Simulation summary

According to PET-OMAD-S (machine-learned potential), MoAs2 (P-6m2) has a cell volume V of 55.53 Å³, a number of atoms in the cell of 3 and a volume per atom of 18.51 Å³.
At the r2SCAN+rVV10 level, beryllium arsenide (I-42d, No. 122) shows a cell volume V of 293.2 Å³ and a number of atoms in the cell of 20.
At the r²SCAN level, SrMgBe2F8 (C2/m) shows a cell volume V (Z = 2) of 298.8 Å³ and a volume per atom of 12.45 Å³.
According to HSE, CaZrCo2 (P4/mmm, No. 123) (remark: doubtful) has a cell volume V of 78.88 Å³, a number of atoms in the cell of 4 and a volume per atom of 19.72 Å³.
According to rev-vdW-DF2, NbMoSe3Te (P3m1, No. 156) has a cell volume V (6 atoms) of 137.4 Å³ and a volume per atom of 22.90 Å³.
According to HSE, LiCd2GaTe4 (I-4, No. 82) has a cell volume V of 517.8 Å³, a number of atoms in the cell of 16 and a volume per atom of 32.36 Å³.
According to PBE+D3(BJ), cubic silicon nitride has a cell volume V (Z = 8) of 462.6 Å³.
According to PET-OMat-S (machine-learned potential), fluorite-type AuIn2 has a cell volume V of 293.6 Å³ and a number of atoms in the cell of 12.